Simulation summary

We ran r²SCAN on Y<sub>2</sub>RhSn<sub>2</sub> in C2/m and found that its incompressibility is 87 GPa.
When the neutral vanadium vacancy (Vac<sub>V</sub>) in V<sub>2</sub>SiO<sub>5</sub> in Fddd (V-rich) is calculated with r2SCAN+U, the ΔM<sub>tot</sub> is 1 μ_B.
When MgHg3Te4 in Amm2 (on the lattice of CdHg3Te4) is calculated with BEEF-vdW (remark: without LO-TO splitting), the highest-frequency Γ mode without LO–TO splitting is 225 cm-1.
We ran r2SCAN+U+rVV10 on Cs<sub>2</sub>CrCl<sub>4</sub> in I4/mmm and found that its net magnetic moment μ is 0.57 Bohr magnetons per atom.
When silicon replacing germanium (Si<sub>Ge</sub>) in CoNiGe<sub>4</sub> in Fmmm (1 in 16) is calculated with PBEsol, the lattice constant a is 8.060 Å, the unit cell dimension b is 8.091 Å, the lattice parameter c is 10.16 Å, the average distance from the dopant site to its 13 nearest neighbors is 2.756 Å and the volume change per atom is -0.828 %.
When C2H4LiN5O6 in C2/c is calculated with r2SCAN+rVV10, the m* of holes at 9° from the normal to (001) is 6.1 m_0, the effective hole mass along a direction 9° from the a axis is 15 m_0 and the b-axis hole effective mass is 19 m_0.
When MnZn<sub>2</sub> in I4/mmm is calculated with r²SCAN (remark: the magnetic order is undecided), the net magnetic moment μ is 1.26 Bohr magnetons per atom.
When NbNi<sub>2</sub>Al<sub>5</sub> in I4/mmm is calculated with r²SCAN, the D(E) averaged from about 0.2 eV below to about 0.2 eV above E<sub>F</sub> is 0.264 states/eV per atom.
We ran r²SCAN on La<sub>2</sub>CoIr<sub>3</sub>Si<sub>4</sub> in P-4m2 and found that its Co quadrupolar coupling magnitude is 18.4 MHz and its highest NQR transition frequency for Co is 3.94 MHz.
We ran r2SCAN+U on Fe<sub>23</sub>O<sub>25</sub> in P-1 and found that its elastic stiffness constant C<sub>44</sub> is 69.2 GPa, its elastic stiffness constant C<sub>55</sub> is 56.9 GPa, its elastic stiffness constant C<sub>66</sub> is 70.4 GPa, its elastic stiffness constant C<sub>14</sub> is 6.6 GPa, its elastic stiffness constant C<sub>15</sub> is -6.5 GPa and its elastic stiffness constant C<sub>16</sub> is -4.6 GPa.
We ran r2SCAN+rVV10 on C<sub>19</sub>H<sub>17</sub>NS in P-1 and found that its volume is 9.4 Å³ per atom.
When nitrogen replacing oxygen (N<sub>O</sub>) in orthorhombic BaCO<sub>3</sub> in Pnma (site 4c at 0.09 0.25 0.6, in the growth that favours it most) is calculated with r2SCAN with HSE06 band edges (remark: further charges may be stable), the formation energy at the VBM for charge state 0 is 2.08 eV and the formation energy at the VBM for charge state -1 is 5.22 eV.